| Compound | Symmetry | Method | Result |
|---|---|---|---|
| Al7Ni16Zr6 | Fm-3m, no. 225 | r2SCAN | electrons per atom (filled shells, Zr 4d) 3.1; band centre from the Fermi level (filled shells, Zr 4d) -2.24 eV; electrons per atom (filled shells, Ni 3d) 8.9; band centre from the Fermi level (filled shells, Ni 3d) -2.08 eV; electrons per atom (filled shells, Al 3p) 2.6; band centre from the Fermi level (filled shells, Al 3p) -3.36 eV |
| PdSrGeO5 | C2/c, no. 15 | r2SCAN | electrons per atom (filled shells, Pd 4d) 7.8; band centre from the valence band top (filled shells, Pd 4d) -4.36 eV; electrons per atom (filled shells, Ge 4s) 0.5; band centre from the valence band top (filled shells, Ge 4s) -8.50 eV; electrons per atom (filled shells, Ge 4p) 1.0; band centre from the valence band top (filled shells, Ge 4p) -5.32 eV |
| K3Sn(CO3)(PO4) | P21/m | r2SCAN | electrons per atom (filled shells, C 2p) 1.4; band centre from the valence band top (filled shells, C 2p) -6.69 eV; electrons per atom (filled shells, P 3p) 1.1; band centre from the valence band top (filled shells, P 3p) -5.43 eV; electrons per atom (filled shells, O 2p) 4.9; band centre from the valence band top (filled shells, O 2p) -3.51 eV |
| Sb3TeS6 | P2_1/m, no. 11 | r2SCAN+rVV10 | electrons per atom (filled shells, Sb 5s) 1.9; band centre from the Fermi level (filled shells, Sb 5s) -9.17 eV; electrons per atom (filled shells, Sb 5p) 2.3; electrons per atom (filled shells, Te 5s) 1.9; band centre from the Fermi level (filled shells, Te 5s) -12.60 eV; electrons per atom (filled shells, Te 5p) 3.3 |